Simulation summary

Compound  Space group  Method  Result
Y$_{5}$Ni$_{2}$  C2/c, monoclinic  r2SCAN  cell volume 718.5 Å³; number of atoms in the cell 28; volume per atom 25.66 Å³
MgCuN  F-43m  LAK  volume of the unit cell 135.7 Å³; number of atoms in the cell 12; volume per atom 11.31 Å³
Ba$_{4}$Cu$_{3}$O$_{6}$(SeO$_{3}$)  R3m, rhombohedral  r2SCAN+U  cell volume V (hexagonal axes, 51 atoms) 775.2 Å³; volume per atom 15.20 Å³
PtZnSn  Pnma, orthorhombic  r2SCAN  unit cell volume 236.3 Å³; number of formula units Z 4
Sc3CuO6  P-1  r2SCAN  volume of the unit cell 109.0 Å³; number of formula units Z 1; volume per atom 10.90 Å³
Ge$_{3}$SSe$_{2}$  Immm, orthorhombic  r2SCAN  unit cell volume 255.6 Å³; number of formula units Z 2
Ti$_{6}$Al$_{2}$C  P4/mmm, tetragonal  HISS  cell volume V 136.4 Å³; number of formula units Z 1
yttrium borate  R$\bar{3}$c, rhombohedral  PBEsol  cell volume V (hexagonal axes, Z = 6) 352.2 Å³